CdHg2S3 [Cc] by r2SCAN with spin-orbit coupling => band gap with spin-orbit coupling in r2SCAN 0.33 eV